First-principles data

With vdW-DF-cx, we obtain for rhombohedral AuInO2 (gold indium oxide) (space group R-3m) a density of 9.70 g/cm³ and an energy above competing phases of 48 meV/atom.

With DFT (r2SCAN), we obtain for YNiGe2 (space group Cmcm) a density of 6.91 g/cm³, an energy above competing phases of -16 meV/atom, a cohesive energy of 4.88 eV/atom and a states at Fermi level of 0.40 per eV per atom.

With DFT (r2SCAN), we obtain for trigonal intermetallic LiYb2In3 (space group P3m1) a density of 7.55 g/cm³, a cohesive energy of 2.60 eV/atom and a states at Fermi level of 0.97 per eV per atom.

With r2SCAN+rVV10, we obtain for BaGe6 (space group Cmcm) a density of 5.98 g/cm³, an energy above competing phases of 69 meV/atom, a cohesive energy of 4.01 eV/atom and a states at Fermi level of 0.31 per eV per atom.

With DFT (r2SCAN), we obtain for hexagonal intermetallic LaAuSn (space group P-6m2) (non-spin-polarized) a density of 9.40 g/cm³, a cohesive energy of 4.44 eV/atom and a states at Fermi level of 0.738 per eV per atom.

Calculations on triclinic CrTaO2(OH)4 (space group P1) with DFT (r2SCAN) yield a density of 5.10 g/cm³, an energy above competing phases of 49 meV/atom and a cohesive energy of 5.04 eV/atom.

In experiments on Sb2S3 (Pnma), the cohesive energy is 3.12 eV per atom (heats of formation). In experiments on Sb2S3 (black, Pnma), the density is 4.64 g/cm³ (298 K). Calculations on orthorhombic Sb2S3 (space group Pnn2) with r2SCAN+rVV10 yield a density of 4.34 g/cm³, an energy above competing phases of 38 meV/atom and a cohesive energy of 3.24 eV/atom.

Calculations on Co5O4(AsO4)2 (space group P-1) with r2SCAN+U yield a density of 5.00 g/cm³ and an energy above competing phases of 86 meV/atom.

With r2SCANh, we obtain for tetragonal Lu2BiZrO4 (lutetium bismuth zirconium oxide) (space group P4/mmm) a density of 9.44 g/cm³.

With DFT (r2SCAN), we obtain for trigonal Lu2YO3F3 (space group P-3m1) a density of 7.95 g/cm³, an energy above competing phases of 14 meV/atom and a cohesive energy of 6.82 eV/atom.

Calculations on rhombohedral LiCuO2 (lithium copper oxide) (space group R-3m) with DFT (r2SCAN) yield a density of 4.97 g/cm³ and a cohesive energy of 4.05 eV/atom.

Calculations on hexagonal intermetallic La3Co (space group P-6m2) with r2SCAN+rVV10 yield a density of 6.61 g/cm³, an energy above competing phases of 219 meV/atom and a cohesive energy of 4.23 eV/atom.